Computed values

Compound, Symmetry, Method, Result
CaAgTeF, P4/nmm, r2SCAN+rVV10, volume of the conventional unit cell 163.5 Å³; number of atoms in the cell 8
B27 FeB, -, r2SCAN+D4, volume of the conventional unit cell 64.32 Å³; number of atoms in the cell 8
titanium niobium selenide (TiNbSe4), C2/m, PBEsol, volume of the conventional unit cell (Z = 4) 562.6 Å³; volume per atom 23.44 Å³
Rb3I2Br, Immm, r2SCAN+rVV10, volume of the conventional unit cell 549.4 Å³; number of formula units Z 2
In2GaBP4, Amm2, PBEsol, volume of the conventional unit cell (Z = 4) 640.6 Å³
Hf2ZrNi intermetallic, P4/mmm, r²SCAN, volume of the conventional unit cell (4 atoms) 76.20 Å³; volume per atom 19.05 Å³
InAsSSe2, P3m1, r2SCAN+rVV10, volume of the conventional unit cell (Z = 1) 116.8 Å³; volume per atom 23.36 Å³
CsTaB2O6, Cm, HSE06, volume of the conventional unit cell (20 atoms) 293.4 Å³
Ba6Mo5O20(AsO4), P-1, r2SCAN+U, volume of the conventional unit cell (Z = 2) 1201 Å³; volume per atom 16.68 Å³
LiNi5, R32, MACE-MPA-0 (machine-learned potential), "volume of the conventional unit cell (hexagonal axes, 18 atoms) 197.1 Å³"
YAlSe3, R3m, r2SCAN+D3(BJ), "volume of the conventional unit cell (hexagonal axes, Z = 3) 368.6 Å³"
sodium titanium sulfide (NaTiS2), P-3m1, r²SCAN, volume of the conventional unit cell (Z = 1) 72.42 Å³
Ga2Se2Te, R3m, LDA, "volume of the conventional unit cell (hexagonal axes, Z = 3) 337.1 Å³"
copper gallium oxide (CuGaO2), P-6m2, LDA, volume of the conventional unit cell 44.29 Å³; number of formula units Z 1; volume per atom 11.07 Å³
Al4W2Mo3, P-3m1, SOGGA, volume of the conventional unit cell 134.9 Å³; number of formula units Z 1; volume per atom 14.99 Å³
TaNb6Pd, I4/mmm, AM05, volume of the conventional unit cell 276.5 Å³; number of atoms in the cell 16; volume per atom 17.28 Å³
SrSbBiO6, P312, r²SCAN, volume of the conventional unit cell 137.5 Å³; number of atoms in the cell 9
AlN, P6cc, HSEsol, volume of the conventional unit cell 304.3 Å³; number of formula units Z 12
HfCuSn intermetallic, P4/nmm, AM05, volume of the conventional unit cell (6 atoms) 109.2 Å³
calcium scandium rhodium silicide (Ca2ScRh5Si2), P4/mbm, r²SCAN, volume of the conventional unit cell (20 atoms) 331.4 Å³; volume per atom 16.57 Å³
Ba4GaSb3O12, R-3m, r2SCAN+rVV10, "volume of the conventional unit cell (hexagonal axes, Z = 3) 843.6 Å³"
HfZr3W2N6, P-3m1, PBE, volume of the conventional unit cell (12 atoms) 138.8 Å³; volume per atom 11.56 Å³
ruthenium cobalt iridium silicide (RuCoIrSi6), I4mm, PET-OMat-S (machine-learned potential), volume of the conventional unit cell (Z = 2) 262.5 Å³
Ti3VC2N2, R-3m, AM05, "volume of the conventional unit cell (hexagonal axes, Z = 3) 224.8 Å³; volume per atom 9.366 Å³"